DFT results

According to r2SCAN, Co3Pt2PdNi2 (Pmmm, no. 47) (-1.2% axial strain in the [001] direction) has a mean density of states in a window of roughly ±0.2 eV centred on EF of 0.805 states/eV per atom, a DOS spin polarization near EF of -62.50 %, a maximum spin magnetic moment on a single atom of 2.126 μ_B, a strain energy of 0.898 meV/atom and a σ (uniaxial, tension positive) of -1.668 GPa.

According to r²SCAN with HSE06 band edges, a tin atom occupying an indium lattice site (Sn_In) in In2AlN3 (Cmc21, no. 36) (equilibrated with the crystal's decomposition phases) has a formation energy with the Fermi level at midgap of -0.65 eV.

According to r²SCAN+U, MnHfTaO6 (P42nm, no. 102) has a formation enthalpy of -3.07 eV per atom.

At the HSE06 level, Cs2LiIrBr6 (P-3m1, no. 164) shows a theoretical direct gap Eg^dir of 3.06 eV, a theoretical electronic band gap Eg with SOC included of 2.92 eV and a theoretical minimum direct band gap with spin-orbit coupling of 2.92 eV.

At the r²SCAN and HSE06 level, Sr3IrO6 (R-3, no. 148) shows a strongest infrared line wavenumber of 533 cm-1, an integrated intensity of the strongest infrared absorption band of 2504 km/mol, a total infrared absorption intensity of 8532 km/mol and a highest infrared-active longitudinal optical mode frequency of 678 cm-1.

At the r2SCAN level, a-Fe74P18B8 (remark: a learned potential made the glass) shows a specific mass of 7.03 g/cm³.

At the AM05 level, SrPtAuIn (R3m, no. 160) shows a volume of 24.1 A^3/atom.

According to r2SCAN, ScTi4Co5 (P4/mmm, no. 123) has a lightness in the CIE L*a*b* color space of 76, an a* of 1, a b* (CIELAB color) of -4 and a C*ab of 4.